First-principles data

Within HSE06+D3, CIF₃ (Cmc2₁, No. 36) is found to have a conventional cell volume of 429.8 Å³, a number of atoms in the cell of 20 and a volume per atom of 21.49 Å³.

ScGaO₃ (P3m1, No. 156) was studied in PBE+D3(BJ), where its conventional cell volume equals 59.29 Å³ and its number of atoms in the cell equals 5.

Within PET-OMat-S (machine-learned potential), Cd₃MgSTe₃ (R3m, No. 160) is found to have a conventional cell volume (hexagonal axes) of 796.5 Å³, a number of atoms in the cell of 24 and a volume per atom of 33.19 Å³.

Within r2SCAN meta-GGA, Pb₂Cs₂I₅Br (Amm2, No. 38) is found to have a conventional cell volume (20 atoms) of 953.5 Å³ and a volume per atom of 47.68 Å³.

Within r²SCAN+D3(BJ), C₇H₆N₄Se (P1̄, No. 2) is found to have a conventional cell volume of 392.6 Å³ and a number of atoms in the cell of 36.

Pt₂Ca₆N (P2₁/c, No. 14) was studied in r2SCAN meta-GGA, where its conventional cell volume equals 462.8 Å³ and its number of formula units Z equals 2.

Within PET-OMat-S+D3(BJ) (machine-learned potential), GeSi5N8 (I-4) is found to have a conventional cell volume (28 atoms) of 276.5 Å³.

Within r²SCAN+rVV10, Ga₂PdY (Cmcm, No. 63) is found to have a conventional cell volume of 289.8 Å³ and a number of formula units Z of 4.

Within GGA-PBEsol, Pt₄ErSr₂Si₃ (P4̄m2, No. 115) is found to have a conventional cell volume of 195.3 Å³, a number of formula units Z of 1 and a volume per atom of 19.53 Å³.

Within r2SCAN meta-GGA, AlGaF₆ (C2/m, No. 12) is found to have a conventional cell volume of 614.9 Å³ and a number of formula units Z of 6.

GaPtSi (F4̄3m, No. 216) was studied in SG4, where its conventional cell volume equals 197.7 Å³, its number of atoms in the cell equals 12 and its volume per atom equals 16.48 Å³.

NiPd₂MnFe₄ (P4/mmm, No. 123) was studied in MACE-MPA-0 (machine-learned potential), where its conventional cell volume (Z = 1) equals 103.9 Å³.